First-principles data

formula, symmetry, case, method, HSE06 refractive index at 1550 nm, birefringence at 1550 nm from the HSE06 band structure
MgHgSi2P4, I-4, wavelength: 1550, HSE06, 2.98, 0.057